Computed values

With r2SCAN, we obtain for Ag$_5$Sn$_3$ (Cmcm, No. 63) a hull distance of 115 meV atom⁻¹, a cohesive energy of the solid of 2.90 eV per atom, an electronic density of states at the Fermi level N(E$_F$) of 0.37 per eV per atom, a Sommerfeld parameter γ from the bare DOS at E$_F$ of 6.88 mJ/(mol K²), a theoretical density of 8.94 g/cm3 and a SOC-corrected formation energy of 0.117 eV per atom.

Calculations on SrBi2O4 (C2/m) with r²SCAN+rVV10 yield a phonon contribution to the entropy (T = 50 K) of 26.6 J/(mol K), a phonon contribution to the entropy (T = 100 K) of 71.4 J/(mol K), a phonon contribution to the entropy (T = 200 K) of 144.2 J/(mol K), a phonon contribution to the entropy (T = 298 K) of 199.5 J/(mol K), a phonon contribution to the entropy (T = 600 K) of 310.1 J/(mol K) and a phonon contribution to the entropy (T = 1000 K) of 396.9 J/(mol K). When SrBi2O4 (C2/m) is measured, the standard entropy is 206.1 J/(mol K) (298.15 K, low-temperature heat capacity).

With PBEsol+DMFT, we obtain for Mg$_2$ScNi$_9$ (R$\bar{3}$m, No. 166) (+2% biaxial strain in the (0001) plane, other dimensions held) a γ of 68.29 mJ/(mol K²).

With r²SCAN+rVV10, we obtain for Sn$_5$GeSe$_6$ (C2/m, No. 12) a hull distance of 56 meV atom⁻¹, a cohesive energy of the solid of 3.52 eV per atom, an electronic density of states at the Fermi level N(E$_F$) of 0.002 per eV per atom, a Sommerfeld parameter γ from the bare DOS at E$_F$ of 0.05 mJ/(mol K²), a theoretical density of 6.06 g/cm3 and a SOC-corrected formation energy of -0.374 eV per atom.

Calculations on Pt$_2$Ga$_5$ (C2/c, No. 15) with r2SCAN yield a hull distance of 83 meV atom⁻¹, a cohesive energy of the solid of 4.11 eV per atom, an electronic density of states at the Fermi level N(E$_F$) of 0.18 per eV per atom, a Sommerfeld parameter γ from the bare DOS at E$_F$ of 3.01 mJ/(mol K²), a theoretical density of 10.17 g/cm3 and a SOC-corrected formation energy of -0.447 eV per atom.

Calculations on AcCoSn$_2$ (Cmcm, No. 63) with r2SCAN yield a hull distance of 8 meV atom⁻¹, a cohesive energy of the solid of 4.18 eV per atom, an electronic density of states at the Fermi level N(E$_F$) of 0.31 per eV per atom, a Sommerfeld parameter γ from the bare DOS at E$_F$ of 2.88 mJ/(mol K²), a theoretical density of 8.55 g/cm3 and a SOC-corrected formation energy of -0.490 eV per atom.

With r²SCAN+rVV10, we obtain for Rb$_2$Pd$_2$NpSe$_4$ (C2/m, No. 12) a hull distance of 70 meV atom⁻¹, a cohesive energy of the solid of 4.05 eV per atom, an electronic density of states at the Fermi level N(E$_F$) of 0.41 per eV per atom, a Sommerfeld parameter γ from the bare DOS at E$_F$ of 8.73 mJ/(mol K²), a theoretical density of 6.47 g/cm3 and a SOC-corrected formation energy of -1.125 eV per atom.

Calculations on Ta$_2$NbAl$_5$ (I4/mmm, No. 139) with PBEsol+DMFT yield a γ of 5.824 mJ/(mol K²).

With r²SCAN+rVV10, we obtain for MgAsS3 (C2/m) a phonon contribution to the entropy (T = 50 K) of 10.5 J/(mol K), a phonon contribution to the entropy (T = 100 K) of 38.5 J/(mol K), a phonon contribution to the entropy (T = 200 K) of 93.5 J/(mol K), a phonon contribution to the entropy (T = 298 K) of 135.0 J/(mol K), a phonon contribution to the entropy (T = 600 K) of 216.5 J/(mol K) and a phonon contribution to the entropy (T = 1000 K) of 279.0 J/(mol K).

Calculations on Ca$_3$LaS$_4$ (Cmmm, No. 65) with r2SCAN yield a hull distance of 48 meV atom⁻¹, a cohesive energy of the solid of 5.16 eV per atom, an electronic density of states at the Fermi level N(E$_F$) of 0.25 per eV per atom, a Sommerfeld parameter γ from the bare DOS at E$_F$ of 4.64 mJ/(mol K²) and a theoretical density of 3.39 g/cm3.

Calculations on Nb$_4$ZnGaC$_2$ (P$\bar{6}$m2, No. 187) with r2SCAN yield a hull distance of 45 meV atom⁻¹, a cohesive energy of the solid of 6.18 eV per atom, an electronic density of states at the Fermi level N(E$_F$) of 0.37 per eV per atom, a Sommerfeld parameter γ from the bare DOS at E$_F$ of 7.04 mJ/(mol K²) and a theoretical density of 7.59 g/cm3.

Calculations on Zr$_2$Co$_2$Ni (C2/c, No. 15) with r2SCAN yield a hull distance of 143 meV atom⁻¹, a cohesive energy of the solid of 5.29 eV per atom, an electronic density of states at the Fermi level N(E$_F$) of 0.84 per eV per atom, a Sommerfeld parameter γ from the bare DOS at E$_F$ of 9.90 mJ/(mol K²) and a theoretical density of 7.96 g/cm3.

With r2SCAN, we obtain for Ca$_3$GaGe$_3$ (Imm2, No. 44) a hull distance of 33 meV atom⁻¹, a cohesive energy of the solid of 3.63 eV per atom, an electronic density of states at the Fermi level N(E$_F$) of 0.35 per eV per atom, a Sommerfeld parameter γ from the bare DOS at E$_F$ of 5.81 mJ/(mol K²) and a theoretical density of 4.06 g/cm3.

Calculations on CaHfRh$_4$Si$_4$ (P4/mmm, No. 123) with r2SCAN yield a hull distance of 25 meV atom⁻¹, a cohesive energy of the solid of 5.89 eV per atom, an electronic density of states at the Fermi level N(E$_F$) of 0.21 per eV per atom, a Sommerfeld parameter γ from the bare DOS at E$_F$ of 4.8 mJ/(mol K²), a theoretical density of 7.83 g/cm3 and a SOC-corrected formation energy of -1.000 eV per atom.

Calculations on SrRu$_2$SiP (I4mm, No. 107) with PBEsol+DMFT yield a γ of 5.410 mJ/(mol K²).

Calculations on BaSc$_2$(P$_2$O$_7$)$_2$ (P$\bar{1}$, No. 2) with r2SCAN yield a phonon contribution to the entropy (T = 50 K) of 29 J/(mol K), a phonon contribution to the entropy (T = 100 K) of 94 J/(mol K), a phonon contribution to the entropy (T = 200 K) of 233 J/(mol K), a phonon contribution to the entropy (T = 298 K) of 353 J/(mol K), a phonon contribution to the entropy (T = 600 K) of 630 J/(mol K) and a phonon contribution to the entropy (T = 1000 K) of 872 J/(mol K).

Calculations on Hf$_3$Zr$_2$Pt$_2$ (C2/m, No. 12) with r2SCAN yield a hull distance of 52 meV atom⁻¹, a cohesive energy of the solid of 6.65 eV per atom, an electronic density of states at the Fermi level N(E$_F$) of 0.78 per eV per atom, a Sommerfeld parameter γ from the bare DOS at E$_F$ of 12.81 mJ/(mol K²), a theoretical density of 12.51 g/cm3 and a SOC-corrected formation energy of -0.682 eV per atom.

With r2SCAN, we obtain for Ru-1212 (Ru-1212) (Sr2GdCu2RuO8) (P4/mbm, No. 127) a phonon contribution to the entropy (T = 50 K) of 22 J/(mol K), a phonon contribution to the entropy (T = 100 K) of 88 J/(mol K), a phonon contribution to the entropy (T = 200 K) of 220 J/(mol K), a phonon contribution to the entropy (T = 298 K) of 326 J/(mol K), a phonon contribution to the entropy (T = 600 K) of 546 J/(mol K) and a phonon contribution to the entropy (T = 1000 K) of 718 J/(mol K).

With r2SCAN, we obtain for Sc2Mg2Rh (I4/mmm) a hull distance of 4 meV atom⁻¹, a cohesive energy of the solid of 3.83 eV per atom, an electronic density of states at the Fermi level N(E$_F$) of 0.54 per eV per atom, a Sommerfeld parameter γ from the bare DOS at E$_F$ of 6.40 mJ/(mol K²) and a theoretical density of 3.90 g/cm3.

With r²SCAN+U, we obtain for SrFeP$_2$O$_7$ (P2$_1$/c, No. 14) a phonon contribution to the entropy (T = 50 K) of 13 J/(mol K), a phonon contribution to the entropy (T = 100 K) of 52 J/(mol K), a phonon contribution to the entropy (T = 200 K) of 131 J/(mol K), a phonon contribution to the entropy (T = 298 K) of 196 J/(mol K), a phonon contribution to the entropy (T = 600 K) of 345 J/(mol K) and a phonon contribution to the entropy (T = 1000 K) of 473 J/(mol K).

Calculations on CaPdIn$_2$ (Cmcm, No. 63) with r2SCAN yield a hull distance of 0.0 meV atom⁻¹, a cohesive energy of the solid of 3.46 eV per atom, an electronic density of states at the Fermi level N(E$_F$) of 0.39 per eV per atom, a Sommerfeld parameter γ from the bare DOS at E$_F$ of 3.68 mJ/(mol K²) and a theoretical density of 6.87 g/cm3.

With PBEsol+DMFT, we obtain for Co$_2$Sn$_3$ (0001) (P6$_3$/mmc, No. 194) (6.3 Å film) a γ of 9.150 mJ/(mol K²).

With r2SCAN, we obtain for ordered ZrGe$_{0.25}$Si$_{0.75}$ (Pm, No. 6) a hull distance of 5 meV atom⁻¹, a cohesive energy of the solid of 6.03 eV per atom, an electronic density of states at the Fermi level N(E$_F$) of 0.21 per eV per atom, a Sommerfeld parameter γ from the bare DOS at E$_F$ of 0.98 mJ/(mol K²) and a theoretical density of 6.04 g/cm3.

With PBEsol+DMFT, we obtain for TaMn (Pm$\bar{3}$m, No. 221) a γ of 1.352 mJ/(mol K²).

Calculations on Ba$_2$Pt$_6$ZnSi (R$\bar{3}$m, No. 166) with r2SCAN yield a hull distance of 47 meV atom⁻¹, a cohesive energy of the solid of 5.23 eV per atom, an electronic density of states at the Fermi level N(E$_F$) of 0.20 per eV per atom, a Sommerfeld parameter γ from the bare DOS at E$_F$ of 4.7 mJ/(mol K²), a theoretical density of 11.92 g/cm3 and a SOC-corrected formation energy of -0.762 eV per atom.

Calculations on CaLaO$_2$ (P$\bar{3}$m1, No. 164) with PET-MAD, harmonic, at constant volume, on a structure that the potential relaxed and DFT didn't yield a harmonic heat capacity at 298 K by a learned potential of 88.0 J/(mol K).

With r2SCAN, we obtain for Ag2Se (Fm-3m) a hull distance of 39 meV atom⁻¹, a cohesive energy of the solid of 2.85 eV per atom, an electronic density of states at the Fermi level N(E$_F$) of 0.019 per eV per atom, a Sommerfeld parameter γ from the bare DOS at E$_F$ of 0.12 mJ/(mol K²) and a theoretical density of 7.50 g/cm3. In the lab, Ag2Se (P212121) shows a cohesive energy of 2.91 eV per atom (heats of formation) and a density of 8.216 g/cm³ (288 K).

Calculations on Ti$_6$CoSn$_2$ (P$\bar{6}$2m, No. 189) with r2SCAN yield a hull distance of 36 meV atom⁻¹, a cohesive energy of the solid of 4.71 eV per atom, an electronic density of states at the Fermi level N(E$_F$) of 0.51 per eV per atom, a Sommerfeld parameter γ from the bare DOS at E$_F$ of 10.80 mJ/(mol K²), a theoretical density of 6.15 g/cm3 and a SOC-corrected formation energy of -0.335 eV per atom.

With r2SCAN, we obtain for La$_3$GaO$_6$ (Cmc2$_1$, No. 36) a heat capacity at 50 K and constant volume of 40 J/(mol K), a heat capacity at 100 K and constant volume of 100 J/(mol K), a heat capacity at 200 K and constant volume of 174 J/(mol K), a heat capacity at 298 K and constant volume of 207 J/(mol K), a heat capacity at 600 K and constant volume of 237 J/(mol K) and a heat capacity at 1000 K and constant volume of 245 J/(mol K).

Calculations on CaFeCoP2 (I-4m2) with PBEsol+DMFT yield a γ of 9.130 mJ/(mol K²).

Calculations on MgB$_2$C$_2$ (Cmce, No. 64) with r2SCAN yield a phonon contribution to the entropy (T = 50 K) of 1.0 J/(mol K), a phonon contribution to the entropy (T = 100 K) of 6.5 J/(mol K), a phonon contribution to the entropy (T = 200 K) of 25.0 J/(mol K), a phonon contribution to the entropy (T = 298 K) of 45.5 J/(mol K), a phonon contribution to the entropy (T = 600 K) of 102.5 J/(mol K) and a phonon contribution to the entropy (T = 1000 K) of 157.0 J/(mol K).

Calculations on Sc5Co2PtIn2 (P4/mbm) with r2SCAN yield a hull distance of 114 meV atom⁻¹, a cohesive energy of the solid of 4.54 eV per atom, an electronic density of states at the Fermi level N(E$_F$) of 0.51 per eV per atom, a Sommerfeld parameter γ from the bare DOS at E$_F$ of 12.0 mJ/(mol K²), a theoretical density of 6.67 g/cm3 and a SOC-corrected formation energy of -0.529 eV per atom.